Simulation summary

Task: estimate the r²SCAN result for tetragonal AlCa3Ir2MgNaO12 in I4_1/a, no. 88.
Answer: magnetisation with non-collinear order allowed 0.04 T